## Co2RuSi2 (I4/mmm), -1% biaxial strain in the (001) plane
DFT (PBEsol) results
density of states within about 0.2 eV of the Fermi level: 1.177 states/eV per atom
energy relative to the unstrained cell: 1.440 meV/atom
mean in-plane stress, positive in tension: -2.068 GPa

## CuNi2Ti3(PO4)6 (P1)
hybrid DFT (HSE06) results
theoretical least direct gap: 3.46 eV